O8SiSnZn4 (space group P3m1, No. 156) | optPBE-vdW | formation enthalpy: -1.8 eV per atom
B3CsMg4N6 (space group C2/m, No. 12) | r2SCAN | formation enthalpy: -1.0 eV per atom
Cu5Pt2Rh (space group I4/mmm, No. 139) | vdW-DF-cx (remark: doubtful: it includes the strain energy of another functional's geometry) | formation enthalpy: -0.1 eV per atom
Ba2P2Se6 (space group P21/c, No. 14) | r2SCAN+rVV10 | formation enthalpy: -1.2 eV per atom
BaZrPbO5 (space group C2/c) | r2SCAN+rVV10 (remark: doubtful: it includes the strain energy of another functional's geometry) | formation enthalpy: -2.6 eV per atom
Ta5Nb4Pd (space group P4/mmm) | r2SCAN | formation enthalpy: -0.1 eV per atom
Ag2Au5Zn3 (space group C2/c) | r2SCAN | formation enthalpy: -0.1 eV per atom
KNa2Sb (space group Fm-3m) | PBEsol | formation enthalpy: -0.4 eV per atom